Computed values

## Ni₂Pd₃Cu₃ (Immm)
DFT-r2SCAN results
cell volume (16 atoms): 202.4 Å³
volume per atom: 12.65 Å³

## VRu8Si7 (Pm-3m)
DFT-r2SCAN results
cell volume: 199.5 Å³
number of formula units Z: 1

## CdZnSSe (R3m)
DFT-PBEsol results
cell volume (hexagonal axes, 12 atoms): 281.3 Å³
volume per atom: 23.44 Å³

## Cd₂GeO₄ (Ama2)
r2SCAN+rVV10 results
cell volume (Z = 4): 364.8 Å³

## Cd₂SiGeP₂As₂ (P1)
SevenNet-l3i5 (machine-learned potential) results
cell volume: 192.3 Å³
number of formula units Z: 1

## PtZnSn (F-43m)
r2SCAN+rVV10 results
cell volume (12 atoms): 231.4 Å³

## Sr₂BiCuTi₂O₉ (Cc)
DFT-r2SCAN results
cell volume: 716.4 Å³
number of formula units Z: 4

## B₄NP₂As (R3m)
DFT-HSE06 results
cell volume (hexagonal axes): 256.0 Å³
number of formula units Z: 3

## InAl₂NP₂ (P3m1)
PET-MAD-S 1.6+D3(BJ) (machine-learned potential) results
cell volume: 110.2 Å³
number of formula units Z: 1
volume per atom: 18.37 Å³

## Mn(CO₃)₂ (R-3)
r2SCAN+U+rVV10 results
cell volume (hexagonal axes, 27 atoms): 269.5 Å³

## FePt₃B₄ (Pm)
DFT-PBEsol results
cell volume (8 atoms): 79.17 Å³

## Pt2Ni2GeSi3 (Pm)
DFT-PBEsol results
cell volume (8 atoms): 110.2 Å³